Computed values

Within TASK, Au1 Ba2 P1 (R-3m) (remark: doubtful) is found to have a hole effective mass mh* harmonically averaged over directions of 1.689 mₑ.
Within r²SCAN+rVV10, Bi4 Ca4 Sr3 (Immm) is found to have a magnetisation μ0M of 0.059 T and a spin polarization at EF of 99 %.
MnP-type NiGe (110) (8.7-Å-thick slab) was studied in r2SCAN meta-GGA, where its average DOS within approximately ±0.2 eV of the Fermi level equals 0.431 states/eV per atom.
Al2 Na2 Se3 (C2/m) was studied in r²SCAN shifted to the HSE06 gap, where its absorption threshold for vertical transitions at α = 1 μm⁻¹ equals 2.91 eV, its computed blueshift of the absorption onset from the bandgap equals 0.30 eV, its absorption threshold for vertical transitions at α = 10 μm⁻¹ equals 3.43 eV, its direct absorption coefficient at 589 nm equals 0.00 per μm and its photovoltaic efficiency limit of a 0.5 μm film from direct optical transitions equals 5.2 %.
Within r2SCAN meta-GGA, Ce1 Ge2 O8 Zr1 (I-4m2) is found to have a formation energy of -2.7 eV/atom.
Within HSE06 hybrid DFT, a missing oxygen atom (v_O) in tetragonal SrTiO3 (I4/mcm) (remark: sensitive to the host's soft mode; the perfect host can distort, which the reference lacks) is found to have a spin magnetic moment in the +2 charge state of 0 μB.
Within r2SCAN meta-GGA, Cr1 Ni1 Rh1 Ru1 (Pmmm) is found to have an unscreened Drude ħω_p of 4.98 eV, a minimum unscreened ħω_p over polarizations of 4.65 eV, a lowest volume plasmon energy Ep of 9.31 eV, a −Re(ε)/Im(ε) at a wavelength of 633 nm of 0.04, a fraction of incident sunlight absorbed by an opaque specimen of 32 % and a fraction of daylight transmitted by a 10-nm-thick film of 8 %.
Within HSE06 hybrid DFT, ordered Sn0.25Si0.75 (Cm) (+3% (001) biaxial strain, out-of-plane dimension fixed) is found to have a lowest zone-center optical phonon frequency (negative if imaginary) of 68.86 cm-1.
Cr1 V4 (R-3m) was studied in DFT (PBEsol), where its formation energy equals 0.0 eV/atom.
Within r²SCAN+rVV10, ordered In0.5Ga0.5As0.5P0.5 (R3m) is found to have a K0 of 70 GPa.
Within r²SCAN+SOC, C8H8Cl2CuNO2 (P-1) is found to have a spin splitting of the valence band of 0.00 meV, a spin-splitting parameter α of the valence band of 0.00 eV Å, a conduction-band spin splitting of 0.00 meV and a conduction band spin splitting parameter αc of 0.00 eV Å.
a-Sn–Sb–Se (8 at.% Sn, 34 at.% Sb and 58 at.% Se) was studied in r²SCAN with HSE06's shift (remark: a learned potential made the glass; this method failed a lab check: Tauc gap, between like materials), where its computed E_Tauc equals 1.232 eV.